DFT results

Within r²SCAN, La2Pt4In3Si [P-4m2] is found to have an imaginary part of the interband dielectric function at 3 eV of 8.1 and an imaginary part of the interband dielectric function at 5 eV of 7.2.
orthorhombic Ir2YSi4 [Pnma] was studied in r²SCAN, where its imaginary part of the interband dielectric function at 0.5 eV equals 36, its imaginary part of the interband dielectric function at 0.75 eV equals 24, its imaginary part of the interband dielectric function at 1 eV equals 17, its imaginary part of the interband dielectric function at 1.25 eV equals 15, its imaginary part of the interband dielectric function at 1.5 eV equals 12 and its imaginary part of the interband dielectric function at 2 eV equals 13.